Mg2OS (Pmmn) | DD-r2SCANH | difference between the lowest direct and fundamental band gaps (E_dir − Eg) in DD-r2SCANH 0.01 eV
Ag1 Cu1 Ge1 Hg1 Se4 (I4̄, tetragonal), 300 K | r2SCAN+rVV10 | lattice heat conductivity 0.61 W/(m·K) | κ_lat without phonon-isotope scattering 0.62 W/(m·K) | lattice thermal conductivity κL for 100 nm grains 0.52 W/(m·K) | thermal diffusivity due to phonons 0.37 mm²/s | volumetric heat capacity at constant volume 1.63 MJ/(m³ K) | heat-capacity-weighted anharmonic linewidth (% of frequency) 6.0
double perovskite Ba₂HoSbO₆ | DFT-r2SCAN | n(Ba 5p) per atom summed over filled states 5.9 | occupied Ba 5p band center relative to the valence band maximum -10.61 eV | n(Ho 5d) per atom summed over filled states 1.4 | occupied Ho 5d band center relative to the valence band maximum -2.49 eV | n(Sb 5s) per atom summed over filled states 0.7 | occupied Sb 5s band center relative to the valence band maximum -7.26 eV
C₇H₅IO (P2₁2₁2₁, orthorhombic) | r2SCAN+rVV10 | mean atoms-in-molecules (AIM) charge on C 0.09 e | mean atoms-in-molecules (AIM) charge on H 0.07 e | mean atoms-in-molecules (AIM) charge on O -1.19 e | mean atoms-in-molecules (AIM) charge on I 0.17 e
Fe1 Mo1 Nb1 O6 (P4₂nm, tetragonal) | r2SCAN+U | enthalpy of formation -2.28 eV/atom
Mo1 Ta6 Ti3 W2 (Immm, orthorhombic) | DFT-PBEsol | mean density of states in a window of roughly ±0.4 eV centred on EF 1.164 states/eV per atom | arithmetic mean of the Voigt and Reuss shear moduli 75.33 GPa | modulus of elasticity (Hill average) 200.3 GPa | highest zone-center phonon frequency of the computed cell 236.9 1/cm | formation energy referenced to the Immm phases of TiTa₂Mo and TiTa₂W 0.364 meV/atom | νH 0.330
Ag1 La2 Sn1 (P4/mmm, tetragonal) | DFT-r2SCAN | n(La 5d) per atom summed over filled states 2.2 | centre of gravity of the occupied La 5d states with respect to the Fermi energy -1.76 eV | n(La 4f) per atom summed over filled states 0.1 | centre of gravity of the occupied La 4f states with respect to the Fermi energy -1.17 eV | n(Ag 4d) per atom summed over filled states 9.8 | centre of gravity of the occupied Ag 4d states with respect to the Fermi energy -4.79 eV
Au1 In1 Mg1 (F4̄3m, cubic) | r2SCAN+rVV10 | crystal density 8.42 g/cc | decomposition energy ΔEd (compound minus competing phases) -28 meV/atom | crystal binding energy relative to isolated atoms 3.19 eV/atom | N(EF) 0.37 per eV per atom
Ge1 Pb1 Te6 (P4/mmm, tetragonal), (110)-plane biaxial strain: +0.8% | DFT-PBEsol (remark: doubtful) | strain energy per atom 0.752 meV/atom
Bi1 Ca1 La1 O6 Sr1 (Pc, monoclinic) | r2SCAN+rVV10 | B0 123 GPa
ordered Hg₀.₅Zn₀.₅Te (P4̄m2, tetragonal), Te_Hg defect | r2SCAN+rVV10 with HSE06 band edges | N_unpaired (q = +2) 0.00 | N_unpaired (q = +1) 1 | N_unpaired (q = 0) 0.00
Mg6Pd2Ag (P-3m1) | DFT-r2SCAN | B0 68 GPa
Ge1 In1 Te3 (P3̄1m, trigonal), 2D sheet, 1L | rVV10 | cleavage energy Ecl 0.38 J/m2
As1 In1 Sn3 (Cc, monoclinic) | r2SCAN+rVV10 | total magnetic moment per atom 0.00 μB/atom
As1 Ba1 Ni1 (P2₁3, cubic) | DFT-r2SCAN | lightness in the CIE L*a*b* color space 69 | colour parameter a* 4 | b* coordinate in CIELAB colour space 3 | metric chroma C*ab 5
CaCu5-type YNi₅ | DFT-r2SCAN | ε2^inter(3 eV) 11 | ε2^inter(5 eV) 6.3